{"formula": "Co4GaGe3", "sg": "R3", "case": "(01-12) face", "xc": "DFT-r2SCAN", "surface energy [J/m²]": 1.41}
{"formula": "orthorhombic TiPd martensite", "case": "(100) face, outermost layer TiPd, subsurface TiPd", "xc": "DFT-r2SCAN", "surface energy [J/m²]": 1.76}
{"formula": "MnP-type nickel monosilicide", "case": "(001) face, 11.0 Å film", "xc": "HSEsol", "remark": "doubtful: it includes the strain energy of another functional's geometry", "surface energy [J/m²]": 2.21}
{"formula": "HgZnSeTe", "sg": "Pmn2_1", "case": "(100) face, 4.3 Å film", "xc": "r²SCAN+SOC", "surface energy [J/m²]": 0.18}
{"formula": "Y2MgFeC", "sg": "P4/mmm", "case": "(001) face, outermost layer half a plane of MgFe, subsurface Y2C", "xc": "DFT-r2SCAN", "surface energy [J/m²]": 1.51}
{"formula": "TiTaO3N", "sg": "P2_1", "case": "(10-2) face", "xc": "DFT-r2SCAN", "surface energy [J/m²]": 1.25}
{"formula": "LiMoOsAl", "sg": "F-43m", "case": "(110) face, 6.4 Å film", "xc": "HSEsol", "remark": "doubtful: it includes the strain energy of another functional's geometry", "surface energy [J/m²]": 2.81}
{"formula": "L12 TaRh3", "case": "(110) face, outermost layer half a plane of Rh, subsurface TaRh", "xc": "DFT-r2SCAN", "surface energy [J/m²]": 2.88}
{"formula": "iron trigallide", "sg": "P4_2/mnm", "case": "(111) face, no spin", "xc": "DFT-r2SCAN", "surface energy [J/m²]": 1.39}
{"formula": "Hf4CN3", "sg": "Cmmm", "case": "(201) surface", "xc": "DFT-r2SCAN", "surface energy [J/m²]": 1.74}
{"formula": "InAlSe2", "sg": "I4/mcm", "case": "(100) face", "xc": "DFT-r2SCAN", "surface energy [J/m²]": 0.15}
{"formula": "Ag2PdO2", "sg": "C2/m", "case": "(110) face, 5.6 Å film", "xc": "DFT-PBEsol", "remark": "doubtful: the cells may differ in a second way, such as a distortion that only some of them made, so their differences needn't come from the stated change", "surface energy [J/m²]": 1.26}
{"formula": "Pt5Al", "sg": "Cmmm", "case": "(010) face, 5.8 Å film", "xc": "DFT-r2SCAN", "surface energy [J/m²]": 1.81}
{"formula": "zirconium monogermanide", "sg": "Cmcm", "case": "(101) face", "xc": "DFT-r2SCAN", "surface energy [J/m²]": 1.19}
{"formula": "Ba2HfS4", "sg": "I4/mmm", "case": "(001) face", "xc": "r²SCAN+rVV10", "surface energy [J/m²]": 0.49}
{"formula": "Bi15O16Te2Cl15", "sg": "P4mm", "case": "(001) face", "xc": "r²SCAN+rVV10", "surface energy [J/m²]": 0.27}
{"formula": "Ti5Ge", "sg": "Cmmm", "case": "(010) face, 12.7 Å film", "xc": "LDA+SOC", "surface energy [J/m²]": 2.19}
{"formula": "LiGe10MoTe8Se4", "sg": "P3m1", "case": "(0001) face", "xc": "r²SCAN+rVV10", "remark": "may be polar", "surface energy [J/m²]": 0.34}
{"formula": "Mg2Cd2TeSe3", "sg": "C2", "case": "(101) face, outermost layer Mg, subsurface Cd2TeSe3", "xc": "r²SCAN+rVV10", "surface energy [J/m²]": 0.50}
{"formula": "Sr3LaO4", "sg": "I4/mmm", "case": "(105) face", "xc": "DFT-r2SCAN", "surface energy [J/m²]": 0.67}
{"formula": "LiAg3O4", "sg": "P-43n", "case": "(210) face", "xc": "DFT-r2SCAN", "surface energy [J/m²]": 0.81}
{"formula": "MgPd4", "sg": "Cmmm", "case": "(151) face", "xc": "DFT-r2SCAN", "surface energy [J/m²]": 1.41}
{"formula": "NaSb3O8", "sg": "P2_1/c", "case": "(010) face", "xc": "DFT-r2SCAN", "surface energy [J/m²]": 1.32}
{"formula": "MgAg8In2", "sg": "C2/m", "case": "(100) face, 21.5 Å film", "xc": "DFT (LDA)", "remark": "doubtful: it includes the strain energy of another functional's geometry", "surface energy [J/m²]": 1.08}